Computed values

With r²SCAN, we obtain for rhombohedral Fe6TeO12 [R-3] a volume of the conventional unit cell (hexagonal axes, Z = 3) of 665.8 Å³. With SevenNet-l3i5 (machine-learned potential), we obtain for tetragonal AgCoHf4 [P4/mmm] a volume of the conventional unit cell (6 atoms) of 114.4 Å³ and a volume per atom of 19.07 Å³.